Computed values

We ran HSE on AuSc₆S₄ (space group Cmcm) and found that its calculated bandgap energy is 0.00 eV.
When the Hᵢ-Oᵢ associate in m-ZrO₂ is calculated with HSE, the association energy for Hᵢ[+1] + Oᵢ[0] → (Hᵢ–Oᵢ)[+1] (energy released on pairing) is 0.18 eV, the association energy for Hᵢ[+1] + Oᵢ[-2] → (Hᵢ–Oᵢ)[-1] (energy released on pairing) is 1.01 eV and the association energy for Hᵢ[-1] + Oᵢ[-2] → (Hᵢ–Oᵢ)[-3] (energy released on pairing) is -0.16 eV.
When C10H12BrNO3 (space group P21) is calculated with r2SCAN+rVV10, the magnitude of the Br quadrupole coupling constant is 548 MHz and the highest ν_NQR(Br) is 275 MHz.
We ran r2SCAN+rVV10 on Rb₂AgAlAs₂ (space group Ibam) and found that its ΔE_f is -0.55 eV atom⁻¹.